Computed values

Ir₂Si/Si(001), with C segregated at the interface / r²SCAN / interface energy 0.29 J/m²